Calculated properties

Crystal, Symmetry, Functional, Result
ordered K0.2Na0.8Cl, "R-3m, rhombohedral", r2SCAN+rVV10, "volume of the unit cell (hexagonal axes, 60 atoms) 1389 Å³; volume per atom 23.15 Å³"
In4NPAs2, "R3m, rhombohedral", GFN1-xTB (tight binding), "volume of the unit cell (hexagonal axes, Z = 3) 587.1 Å³; volume per atom 24.46 Å³"